Calculated properties

| compound | space group | system | method | remark | result |
|---|---|---|---|---|---|
| half-Heusler HfCoBi | - | - | r²SCAN | - | band gap E_g neglecting spin-orbit coupling (r2SCAN) 1.13 eV |
| tetragonal V3WMn2 | P4/mmm | - | r²SCAN | - | DOS at the Fermi level (SOC included) 0.38 per eV per atom; binding energy per atom relative to free atoms (SOC included) 4.80 eV per atom |
| trigonal Zn4V2O9 | P-3c1 | - | r²SCAN | - | convex hull distance ΔE_hull 62 meV/atom; cohesive energy of the solid 4.74 eV per atom; theoretical density 5.58 g/cm^3 |
| Ba2TiS4 | Pnma | Cl on S's site, site 4c at 0.02 0.25 0.91 | DD-RSH-CAM | further charges may be stable | E(1+/0) - E_VBM 2.14 eV |
| Cmcm ScGe(010) on R-3m PdCoO2(01-15) | - | - | r2SCAN+rVV10 | - | work of separation 3.07 J/m²; shortest interatomic distance across the interface 2.01 Å; Φ(ScGe) − Φ(PdCoO2) -1.46 eV |
| A15 Nb3In | - | vanadium-for-In substitution, 25% V-doped | HSE06 | - | electronic density of states near the Fermi level (within about 0.4 eV) 0.826 states/eV per atom |
| C3H3O3N2Br | P21/m | - | r2SCAN+rVV10 | - | density-of-states mass of conduction electrons 5.6 mₑ; effective DOS N_c (T = 300 K) 3.3e+20 cm⁻³; energy difference between the first and second conduction bands 0.07 eV; hole effective mass 3.0 mₑ; m*_DOS,h 4.3 mₑ; VB effective density of states at room temperature 2.2e+20 cm⁻³ |
| hexagonal EuMg5 | P6/mmm | - | HSE06 | - | computed band-gap energy 0.00 eV |
| hexagonal Ba2La3Si3O12F | P63/m | - | r²SCAN | - | highest longitudinal-optic (LO) polar mode frequency 984 1/cm |
| monoclinic silver zinc phosphate | P21/c | (010) surface plane, top layer ZnO2, then O | r²SCAN | - | shift of the outer Zn atoms toward the vacuum, relative to the slab midplane -0.43 Å |
| rhombohedral MnP2S6 | R3 | - | r2SCAN with spin–orbit coupling | - | spin magnetization μ₀M 0.19 T |
| orthorhombic MgLa2Zn4In3 | C222 | Ge-for-In substitution (4-fold site), 1/9 substitution | r2SCAN+SOC | - | electronic density of states near the Fermi level (within about 0.4 eV) 0.343 states/eV per atom |
| orthorhombic ScNbB4 | Immm | dilute Zn solute | r²SCAN | it replaces Sc; with a chemical potential of -3.29 eV for the replaced atom | ΔH_sol (elemental solute reference) 1.23 eV |
| monoclinic ordered K0.5Na0.5InBr2 | P2/m | - | r2SCAN+rVV10 | - | mean atomic volume 33.0 A^3/atom |
| orthorhombic Mg5Au2Bi2 | Cmce | - | r²SCAN | - | ΔE_f -0.38 eV per atom |
| monoclinic CsAc3SbAsTe2 | P2/m | (001) surface plane | r2SCAN+rVV10 | may be polar | surface energy γ 0.79 J/m² |
| hexagonal Hf3SiC2 | P63/mmc | - | Eliashberg theory (on r2SCAN's linear response, with PBEsol's spin-orbit correction) | - | λ_ep⟨(ħω)²⟩ in r²SCAN, including any correction for spin–orbit coupling 487 meV²; Allen–Dynes logarithmic average frequency 20.9 meV |
| trigonal ZnPtIrO6 | P-31c | - | r2SCAN shifted to the HSE06 gap | - | refractive index n (λ → ∞) 3.45; optical permittivity ε_opt 11.9; optical constant n at 589 nm 2.33; birefringence in the long-wavelength limit 0.443; birefringence Δn at 589 nm 1.224; direct absorption onset at α = 1 μm⁻¹ 1.19 eV |
| orthorhombic YSc5In2 | Pbam | - | r²SCAN | - | mean Bader effective charge Q_B of Y 0.99 e; mean Bader effective charge Q_B of In -2.40 e |
| orthorhombic NaCdSb | Pnma | holes | HSE06 with spin–orbit coupling | - | thermopower at 600 K for a doping level of 1e+18 cm⁻³ 305 uV/K; thermopower at 600 K for a doping level of 1e+19 cm⁻³ 321 uV/K; thermopower at 600 K for a doping level of 1e+20 cm⁻³ 158 uV/K; thermopower at 600 K for a doping level of 1e+21 cm⁻³ 46 uV/K |
| tetragonal Ti5Ru4Pd | P4/mmm | - | r²SCAN | - | unscreened free-electron (Drude) plasma energy 3.66 eV; unscreened plasma energy (minimum over polarisation directions) 3.30 eV; lowest bulk plasmon energy 10.95 eV; fraction of incident sunlight absorbed by an opaque specimen 44 %; visible transmittance T_vis at a film thickness of 10 nm 14 %; spectral width of the hyperbolic regime 0.00 eV |
| hexagonal Ti2VB6 | P6/mmm | - | r²SCAN | - | volume-normalized absorption cross section of a small nanosphere in water (400–700 nm) 15 μm²/μm³; volume-normalized absorption cross section of a small nanosphere in water (700–1350 nm) 5.5 μm²/μm³ |
| orthorhombic La2IrAgGe4 | Amm2 | - | r²SCAN | - | n(La 5d) per atom summed over filled states 2.1; occupied La 5d band centre relative to E_F -2.44 eV; n(La 4f) per atom summed over filled states 0.2; occupied La 4f band centre relative to E_F -1.70 eV; n(Ir 5d) per atom summed over filled states 8.0; occupied Ir 5d band centre relative to E_F -2.97 eV |
| Y4GaN3 | P63/mmc | - | r²SCAN | - | volume-normalized absorption cross section of a small nanosphere in water (400–700 nm) 23 μm²/μm³; volume-normalized absorption cross section of a small nanosphere in water (700–1350 nm) 11 μm²/μm³ |
| hexagonal bismuth selenobromide | P63mc | +2.25% equibiaxial strain in (0001) | rVV10 | - | softest optical mode frequency at q = 0 (negative if unstable) 21.47 1/cm |
| GaVO4 | F-43m | - | HSE06 | - | computed band-gap energy 5.18 eV |
| hexagonal RbKHgSb | P63mc | - | WC | - | computed band-gap energy 0.00 eV |
| 3R-gallium selenide | - | - | r2SCAN with spin–orbit coupling | - | S (undoped, 900 K) -143 uV/K |
| orthorhombic YScPdPt | Amm2 | - | rMS-RPBEl | - | electronic density of states near the Fermi level (within about 0.2 eV) 0.660 states/eV per atom; ⟨v_F⟩ 4.370 10⁵ m/s |
| monoclinic Tl2SmErS4 | P2/m | - | HSE06 | 4f levels left out | computed direct gap E_g^dir 2.29 eV; computed E_g^SOC 1.87 eV; computed lowest direct bandgap including spin-orbit interaction 2.27 eV |
| orthorhombic Ca5Mg2In | Pbam | - | r²SCAN | - | DOS at E_F 0.76 per eV per atom |
| tetragonal rutile tin dioxide | - | complex of a vacant Sn site and a F-for-O substitution | HSE06 | the host may rearrange around F_O–v_Sn(0); F_O–v_Sn can rearrange into a lower defect | total spin moment for q = 0 1 μB |